Computed values

Crystal & Symmetry & Case & Method & Result \\
\hline
B2 CoAl & - & +2% uniaxial strain along [001] & DFT (LDA) & DOS within ~0.2 eV of E_F 0.430 states/eV per atom \\
alpha-LaC2 & - & at 12 GPa & DFT-r2SCAN & DOS within ~0.2 eV of E_F 0.291 states/eV per atom; mean Fermi velocity ⟨v_F⟩ 8.114 10⁵ m/s; direction-averaged ω_p 6.185 eV; intraband plasma frequency ω_p (E ∥ ab) 5.686 eV; ħω_p,c 7.078 eV; directionally averaged resistivity–mean free path product 11.74 10⁻¹⁶ Ω m² \\
AlB2-type NbB2 & P6/mmm & +1% uniaxial strain along [0001] & WC & DOS within ~0.2 eV of E_F 0.342 states/eV per atom; mean Fermi velocity ⟨v_F⟩ 8.253 10⁵ m/s; strain energy E_s 1.029 meV/atom; longitudinal stress in uniaxial tension (+) or compression (−) 3.669 GPa \\
B2 RuHf & Pm-3m & - & DFT (LDA) & DOS within ~0.2 eV of E_F 0.254 states/eV per atom; mean Fermi velocity ⟨v_F⟩ 7.115 10⁵ m/s \\
Ni3Sn2Bi2 intermetallic & C2/m & (110) slab, 11.6 Å film & DFT (LDA) & DOS within ~0.2 eV of E_F 0.485 states/eV per atom \\
hafnium titanium carbide HfTi2C3 & P-3m1 & - & DFT-r2SCAN & DOS within ~0.2 eV of E_F 0.129 states/eV per atom \\
B1 LuS & - & +1.5% biaxial strain in the (001) plane & WC & DOS within ~0.2 eV of E_F 0.408 states/eV per atom; mean Fermi velocity ⟨v_F⟩ 9.506 10⁵ m/s; strain energy E_s 7.915 meV/atom; mean in-plane stress (negative in compression) 4.198 GPa \\
Ti2AlC MAX phase & P63/mmc & at 15 GPa & DFT (LDA) & DOS within ~0.2 eV of E_F 0.331 states/eV per atom \\
InGaSbP3 & P3m1 & on the lattice of InGaAlP3 & LAK & DOS within ~0.2 eV of E_F 0.473 states/eV per atom \\
strontium cadmium silicide SrCdSi & P-6m2 & - & DFT-PBE & DOS within ~0.2 eV of E_F 0.415 states/eV per atom; mean Fermi velocity ⟨v_F⟩ 4.270 10⁵ m/s; direction-averaged ω_p 2.833 eV; intraband plasma frequency ω_p (E ∥ ab) 3.052 eV; ħω_p,c 2.333 eV; directionally averaged resistivity–mean free path product 29.77 10⁻¹⁶ Ω m² \\
hafnium titanium tungsten carbide HfTiWC2 & R3m & - & PBE+rVV10L & DOS within ~0.2 eV of E_F 0.321 states/eV per atom \\
tantalum manganese germanide TaMnGe4 & C2/m & (100) slab, 4.1 Å film & DFT-PBEsol & DOS within ~0.2 eV of E_F 0.799 states/eV per atom; spin polarization near the Fermi level -5.43 %; maximum site-projected spin moment 2.546 μB \\
Be & P63/mmc & +1.5% biaxial strain in the (10-10) plane, other dimensions held & DFT-r2SCAN & DOS within ~0.2 eV of E_F 0.058 states/eV per atom; direction-averaged ω_p 5.732 eV; directionally averaged resistivity–mean free path product 20.13 10⁻¹⁶ Ω m²; strain energy E_s 3.728 meV/atom; mean in-plane stress (negative in compression) 4.926 GPa \\
AuIn2 & Fm-3m & - & WC & DOS within ~0.2 eV of E_F 0.342 states/eV per atom; mean Fermi velocity ⟨v_F⟩ 11.58 10⁵ m/s \\
YB6 & Pm-3m & - & r²SCAN+rVV10 & DOS within ~0.2 eV of E_F 0.116 states/eV per atom \\
D022-TiGa3 & I4/mmm & +1% biaxial strain in the (001) plane & DFT-r2SCAN & DOS within ~0.2 eV of E_F 0.354 states/eV per atom; mean Fermi velocity ⟨v_F⟩ 5.711 10⁵ m/s; strain energy E_s 2.617 meV/atom; mean in-plane stress (negative in compression) 2.616 GPa \\